First-principles data

| Crystal | Space group | Method | Result |
|---|---|---|---|
| CsK2CdH5 | I4/mcm | r2SCAN | average Bader charge of Cs 0.76 e; average Bader charge of K 0.81 e; average Bader charge of Cd 0.51 e; average Bader charge of H -0.58 e |
| trigonal Sc₃Pd₄In₂ | P3̄m1 | r2SCAN | average Bader charge of Sc 1.54 e; average Bader charge of Pd -1.15 e; average Bader charge of In -0.01 e |
| triclinic Ca₂CrTa₂O₈ | P1̄ | r²SCAN+U | average Bader charge of Ca 1.59 e; average Bader charge of Cr 1.52 e; average Bader charge of Ta 2.96 e; average Bader charge of O -1.33 e |
| rhombohedral Ni₂S₃ | R3̄c | r2SCAN | average Bader charge of Ni 0.74 e; average Bader charge of S -0.49 e |
| triclinic LiUO₂(PO₄) | P1̄ | r2SCAN | average Bader charge of Li 0.92 e; average Bader charge of U 3.14 e; average Bader charge of P 3.89 e; average Bader charge of O -1.32 e |
| tetragonal La₂Cu | I4/mmm | r2SCAN | average Bader charge of La 0.69 e; average Bader charge of Cu -1.37 e |
| orthorhombic ZnCrSnSe₄ | Imma | r2SCAN | average Bader charge of Zn 0.84 e; average Bader charge of Cr 1.24 e; average Bader charge of Sn 1.23 e; average Bader charge of Se -0.83 e |
| In4SnSe7 | Pc | r²SCAN+rVV10 | average Bader charge of In 1.11 e; average Bader charge of Sn 0.92 e; average Bader charge of Se -0.77 e |
| monoclinic PtAu₃ | C2/m | r2SCAN | average Bader charge of Pt -0.10 e; average Bader charge of Au 0.03 e |
| ferberite (FeWO₄) | P2/c | r²SCAN+U | average Bader charge of Fe 1.57 e; average Bader charge of W 3.17 e; average Bader charge of O -1.18 e |
| hexagonal YWGe₃ | P6₃/mmc | r2SCAN | average Bader charge of Y 1.75 e; average Bader charge of W 0.34 e; average Bader charge of Ge -0.70 e |
| tetragonal Pu₂Pt₄GaSi₃ | P4̄m2 | r2SCAN | average Bader charge of Pu 1.56 e; average Bader charge of Pt -1.53 e; average Bader charge of Ga 0.54 e; average Bader charge of Si 0.82 e |
| monoclinic Y₆AlTe₅ | C2/m | r²SCAN+rVV10 | average Bader charge of Y 1.61 e; average Bader charge of Al -2.12 e; average Bader charge of Te -1.51 e |
| orthorhombic Ta₆Ru₅Pd | Immm | r2SCAN | average Bader charge of Ta 1.16 e; average Bader charge of Ru -1.18 e; average Bader charge of Pd -1.03 e |
| orthorhombic YAg₅Al₂ | Immm | r2SCAN | average Bader charge of Y 1.67 e; average Bader charge of Ag -0.72 e; average Bader charge of Al 0.96 e |
| Pt5Au3 | Pmmm | r2SCAN | average Bader charge of Pt -0.03 e; average Bader charge of Au 0.06 e |